cerium hafnium oxide CeHf7O16 [P1]
functional: r2SCAN meta-GGA
highest phonon frequency: 768 cm-1
highest longitudinal phonon frequency at gamma: 768 cm-1
mean phonon frequency: 355 cm-1
Debye temperature of the mean phonon frequency: 682 K
widest phonon gap: 0 cm-1
zero point energy: 66.1 meV/atom